Computed values

When NiV₄S₈ (C2/m) is calculated with time-dependent r2SCAN, the main EELS peak energy (TDDFT) is 22.7 eV.